Within a dielectric-dependent hybrid with spin–orbit coupling, the AgTaₓNb₁₋ₓO₃ (x = 0.5)/PbTiO₃ heterojunction grown on PrScO₃(001) (remark: this method failed a lab check: barrier for electrons) is found to have a conduction band offset (PbTiO₃ relative to AgTa₀.₅Nb₀.₅O₃) of 0.109 eV.
Holes in K₂Na(NH₂)₃ [P4₂/m] was studied in HSE06 with spin–orbit coupling (remark: The holes are so heavy that they may hop rather than move in bands, which the calculation assumes), where its thermopower at 300 K for a doping level of 1e+18 cm⁻³ equals 723 μV/K, its thermopower at 300 K for a doping level of 1e+19 cm⁻³ equals 524 μV/K, its thermopower at 300 K for a doping level of 1e+20 cm⁻³ equals 326 μV/K and its thermopower at 300 K for a doping level of 1e+21 cm⁻³ equals 128 μV/K.
Cu₂HfP₂ [P3̄m1] (-0.5% biaxial strain parallel to (0001)) was studied in PET-OMAD-S (machine-learned potential), where its energy difference ΔE with respect to the unstrained lattice equals 0.560 meV per atom and its direction-averaged in-plane stress σip (positive for tension) equals -1.221 GPa.
ordered Cd₀.₂₅Mg₀.₇₅S [I4̄2m] was studied in HSE, where its volume per atom equals 23 Å^3/atom.
Zn6Te5Se [Cm] was studied in HSE, where its volume per atom equals 28 Å^3/atom.
glassy TaHfOx (Ta:Hf = 89:11) was studied in r2SCAN+rVV10 (remark: a learned potential made the glass), where its density ρ equals 7.62 g/cm^3.
Ca₂PI [R3̄m] was studied in r2SCAN+rVV10, where its Vzz(I) equals 4.42 ×10²¹ V/m², its (Vxx − Vyy)/Vzz at the I site equals 0.00, its I quadrupolar coupling constant CQ (absolute value) equals 73.5 MHz and its highest zero-field quadrupole resonance frequency of the I nuclei equals 22.1 MHz.
Pd₂Cu₂Au [C2/m] was studied in r²SCAN (remark: metallic, and in good metals electrons carry most of the heat), where its B/G equals 4.09, its longitudinal sound velocity equals 4.21 km s⁻¹, its shear wave velocity equals 1.81 km s⁻¹, its average sound speed v_avg equals 2.04 km s⁻¹, its Debye temperature (ΘD) equals 252 K and its minimum lattice thermal conductivity κ_min equals 0.74 W/(m K).
A nanosheet of Ga₃SeS₂ [Cm] (2 ML) was studied in rVV10 (remark: doubtful), where its CBM depth below vacuum equals 4.3 eV.
Within r²SCAN, Mg₂IrCu [Fm3̄m] is found to have an Ir 5d partial density of states at the Fermi level per eV per Ir atom of 0.43 and a Cu 3d partial density of states at the Fermi level per eV per Cu atom of 0.11.
CdTe [P6₄22] was studied in r²SCAN, where its temperature derivative of the energy gap at 300 K equals -0.21 meV/K, its ΔEg(ZPR) equals -41 meV, its band gap renormalization at 300 K equals -83 meV, its ΔEg (0 K → 300 K) equals -42 meV and its average electronic dielectric constant equals 9.90. In the lab, CdTe (F-43m) shows an electronic permittivity of 7.2 (optical dielectric constant).
Within HSE06 with spin–orbit coupling, the InₓGa₁₋ₓSb (x = 0.25)/AlₓGa₁₋ₓSb (x = 0.5625) heterojunction grown on In₀.₂₅Ga₀.₇₅Sb(001) is found to have a conduction band offset (Al₀.₅₆₂₅Ga₀.₄₃₇₅Sb relative to In₀.₂₅Ga₀.₇₅Sb) of 0.581 eV, a valence band offset (In₀.₂₅Ga₀.₇₅Sb relative to Al₀.₅₆₂₅Ga₀.₄₃₇₅Sb) of 0.238 eV, a calculated band gap of In₀.₂₅Ga₀.₇₅Sb of 0.320 eV and a calculated band gap of Al₀.₅₆₂₅Ga₀.₄₃₇₅Sb of 1.14 eV.
Within r²SCAN, SrAu₄Sn₆ [I4̄2m] is found to have a spectral extent of optical hyperbolicity of 0.00 eV and an avg. Im ε_inter for λ from 800 to 2500 nm of 62.
Within GGA-PBEsol, Nb₆Al₂C [I4/mmm] is found to have a volume per atom of 16 Å^3/atom.
ordered Sr₀.₅Ca₀.₅Au₂ [P6/mmm] was studied in r²SCAN, where its spectral extent of optical hyperbolicity equals 0.25 eV and its avg. Im ε_inter for λ from 800 to 2500 nm equals 7.5.
Electrons in LaTaO4 [Cmc21] was studied in r2SCAN with spin–orbit coupling, where its thermopower at 900 K for a doping level of 1e+18 cm⁻³ equals -759 μV/K, its thermopower at 900 K for a doping level of 1e+19 cm⁻³ equals -561 μV/K, its thermopower at 900 K for a doping level of 1e+20 cm⁻³ equals -365 μV/K and its thermopower at 900 K for a doping level of 1e+21 cm⁻³ equals -179 μV/K.